When IrNi2Au (space group Pmmm) is calculated with DFT (PBE), the volume of the unit cell (Z = 1) is 54.46 Å³.

When the zirconium platinum palladium silicide Zr2PtPdSi2 (space group #31) is calculated with DFT (LDA), the volume of the unit cell is 188.8 Å³, the number of formula units Z is 2 and the volume per atom is 15.73 Å³.

We ran DFT (PBEsol) on KZnP (space group P63/mmc) and found that its volume of the unit cell is 141.6 Å³, its number of atoms in the cell is 6 and its volume per atom is 23.61 Å³.

We ran DFT (LDA) on Zn3InO4 (space group I-42m) and found that its volume of the unit cell (Z = 2) is 203.3 Å³ and its volume per atom is 12.71 Å³.

When the sodium aluminum silicide NaAlSi (space group #129) is calculated with DFT (PBEsol), the volume of the unit cell (6 atoms) is 122.9 Å³.

We ran DFT (LDA) on In2GaAl2As5 (space group I-4m2) and found that its volume of the unit cell (20 atoms) is 486.0 Å³ and its volume per atom is 24.30 Å³.

When intermetallic MgScCu2 (space group #194) is calculated with SG4, the volume of the unit cell (Z = 2) is 131.0 Å³.

When the lithium copper aluminum nitride Li2CuAlN2 (space group #31) is calculated with DFT (PBE), the volume of the unit cell (12 atoms) is 115.0 Å³ and the volume per atom is 9.586 Å³.

We ran DFT (LDA) on SnGe3Si8 (space group #156) and found that its volume of the unit cell (12 atoms) is 252.7 Å³ and its volume per atom is 21.06 Å³.

We ran hybrid DFT (HSE06) on SnCaSrGeSe4 (space group #1) and found that its volume of the unit cell is 676.6 Å³ and its number of formula units Z is 3.

When In3AgAs2S2 (space group #115) is calculated with vdW-DF-C09, the volume of the unit cell is 213.3 Å³, the number of atoms in the cell is 8 and the volume per atom is 26.67 Å³.

When IrSi (space group P213) is calculated with PET-OMat-S (machine-learned potential), the volume of the unit cell (8 atoms) is 109.0 Å³.

When the cobalt nickel germanide CoNiGe2 (space group #31) is calculated with SevenNet-0 (machine-learned potential), the volume of the unit cell is 106.8 Å³ and the number of atoms in the cell is 8.

When Zn3SSeTe (space group #8) is calculated with DFT (LDA), the volume of the unit cell is 268.8 Å³ and the number of formula units Z is 2.

We ran r2SCAN+rVV10 on intermetallic BaSrIrGa (space group #160) and found that its volume of the unit cell (hexagonal axes) is 411.7 Å³ and its number of formula units Z is 3.

We ran DFT (r2SCAN) on Mg5CdO6 (space group P-3m1) and found that its volume of the unit cell is 118.9 Å³, its number of formula units Z is 1 and its volume per atom is 9.910 Å³.

We ran DFT (r2SCAN) on intermetallic Mg2In5Ga (space group #63) and found that its volume of the unit cell is 759.7 Å³, its number of formula units Z is 4 and its volume per atom is 23.74 Å³.

When wurtzite BN is calculated with PET-OMAD-S (machine-learned potential), the volume of the unit cell is 23.50 Å³, the number of formula units Z is 2 and the volume per atom is 5.875 Å³.

When the calcium molybdenum oxide Ca2MoO5 (space group #5) is calculated with DFT (PBEsol), the volume of the unit cell is 236.2 Å³, the number of atoms in the cell is 16 and the volume per atom is 14.76 Å³.

When Zn4Ag2Sc8MgLi (space group #10) is calculated with MACE-MPA-0 (machine-learned potential), the volume of the unit cell (16 atoms) is 317.4 Å³ and the volume per atom is 19.84 Å³.

We ran DFT (PBE) on Cd2SSe (space group #156) and found that its volume of the unit cell is 111.4 Å³, its number of atoms in the cell is 4 and its volume per atom is 27.85 Å³.

When Pb3Sn2STe4 (space group #44) is calculated with PET-MAD-S 1.6 (machine-learned potential), the volume of the unit cell is 657.7 Å³ and the number of formula units Z is 2.

When the gallium aluminum antimonide Ga3Al2Sb5 (space group #44) is calculated with SevenNet-0 (machine-learned potential), the volume of the unit cell is 603.5 Å³ and the number of formula units Z is 2.

We ran PET-OMat-S (machine-learned potential) on Ge4Si5C5 (space group Cm) and found that its volume of the unit cell is 387.7 Å³ and its number of atoms in the cell is 28.